Q: What does PBE give for Na2AgSn [P63/mmc]?
A: The conventional cell volume is 213.6 Å³ and the number of formula units Z is 2.

Task: estimate the r2SCAN result for SrMg2PAs [P3m1, no. 156].
Answer: unit cell volume 120.4 Å³ and number of atoms in the cell 5

Task: estimate the r2SCAN result for CaGaF5 [C2/c, no. 15].
Answer: volume of the conventional unit cell 391.7 Å³ and number of formula units Z 4

Q: What does r2SCAN give for K3ScNb2O8 [P-3m1, no. 164]?
A: The unit-cell volume (Z = 1) is 228.5 Å³.

Task: estimate the PBEsol result for VFeCoGa [P4222, no. 93].
Answer: unit cell volume (Z = 4) 181.6 Å³

Q: What does r2SCAN+rVV10 give for Mg2InTaO6 [R3, no. 146]?
A: The cell volume (hexagonal axes) is 333.6 Å³ and the number of atoms in the cell is 30.

Task: estimate the r2SCAN+rVV10 result for Ga2SbAs [Pmc21, no. 26].
Answer: cell volume 202.8 Å³, number of formula units Z 2 and volume per atom 25.35 Å³

Q: What does LDA give for Cr [Im-3m, no. 229]?
A: The conventional cell volume (2 atoms) is 21.58 Å³.

Task: estimate the r2SCAN result for triclinic CaGe2O5.
Answer: unit-cell volume (Z = 2) 181.8 Å³

Task: estimate the r2SCAN result for RaTaO3 [Pm-3m].
Answer: conventional cell volume (5 atoms) 70.70 Å³

Task: estimate the HSE06 result for Ag2ZnAsS4 [I-42m, no. 121].
Answer: unit cell volume 359.8 Å³ and number of atoms in the cell 16

Q: What does HSE06 give for ZrNb [Pmm2, no. 25]?
A: The volume of the conventional unit cell (8 atoms) is 162.7 Å³.

Q: What does LDA give for Li2BaGeSTeSe2 [Cm, no. 8]?
A: The volume of the unit cell (16 atoms) is 398.4 Å³.

Task: estimate the EAM (force field) result for ZrTa3W8 [P3m1, no. 156].
Answer: unit-cell volume 215.5 Å³ and number of formula units Z 1

Q: What does AM05 give for LiRu2CuO6 [R32]?
A: The unit-cell volume (hexagonal axes) is 296.0 Å³ and the number of formula units Z is 3.

Task: estimate the PET-OMat-S (machine-learned potential) result for K2TiH5 [P4/mmm, no. 123].
Answer: unit cell volume 143.5 Å³ and number of atoms in the cell 8

Q: What does LDA give for TiB [Cmcm, no. 63]?
A: The unit cell volume is 80.97 Å³, the number of atoms in the cell is 8 and the volume per atom is 10.12 Å³.

Q: What does r2SCAN give for LaScPtFeZn4 [Amm2, no. 38]?
A: The unit cell volume (Z = 2) is 291.9 Å³.

Q: What does MACE-MPA-0+D3(BJ) (machine-learned potential) give for MgZn3S4 [P3m1, no. 156]?
A: The unit cell volume is 161.9 Å³ and the number of formula units Z is 1.

Task: estimate the HSE06 result for BaAu2SiS4 [I222, no. 23].
Answer: volume of the conventional unit cell 401.6 Å³ and number of formula units Z 2

Q: What does vdW-DF2 give for Li5Br4F [R-3m]?
A: The conventional cell volume (hexagonal axes) is 573.5 Å³, the number of formula units Z is 3 and the volume per atom is 19.12 Å³.

Task: estimate the PBEsol result for CrFe2Ru [P4mm, no. 99] (remark: not the ground state).
Answer: volume of the unit cell (Z = 1) 46.85 Å³

Task: estimate the r2SCAN+rVV10 result for Rb2Cd2PdBr8 [C2/m, no. 12].
Answer: cell volume (26 atoms) 781.3 Å³ and volume per atom 30.05 Å³

Q: What does r2SCAN+D3(BJ) give for monoclinic CBr4?
A: The unit cell volume (160 atoms) is 4805 Å³.

Task: estimate the r2SCAN result for YCoC [P42/mmc, no. 131].
Answer: unit-cell volume 91.62 Å³, number of atoms in the cell 6 and volume per atom 15.27 Å³

Q: What does MACE-MPA-0+D3(BJ) (machine-learned potential) give for BaSrTaNbO7 [P1] (remark: doubtful: it relaxed to a cell whose proportions differ from the given one's by over 8%)?
A: The cell volume (Z = 1) is 213.9 Å³.

Task: estimate the r2SCAN result for Sc5OsZn4 [R-3m, no. 166].
Answer: cell volume (hexagonal axes, Z = 3) 539.1 Å³ and volume per atom 17.97 Å³

Task: estimate the r2SCAN result for HfZr3Pt2 [P4mm].
Answer: unit cell volume 118.6 Å³ and number of formula units Z 1

Task: estimate the PBEsol result for AlSc5GaN7 [Cm, no. 8].
Answer: conventional cell volume (28 atoms) 296.0 Å³

Q: What does PBEsol give for Cu6In2SnSb [Pmm2, no. 25]?
A: The conventional cell volume (10 atoms) is 168.1 Å³.

Q: What does PBEsol give for ordered MgSb0.5As1.5 [Cmc21, no. 36]?
A: The volume of the conventional unit cell is 660.6 Å³, the number of atoms in the cell is 24 and the volume per atom is 27.52 Å³.

Task: estimate the HSE06 result for Mo2Ru3Ni [P3m1].
Answer: unit-cell volume (6 atoms) 81.26 Å³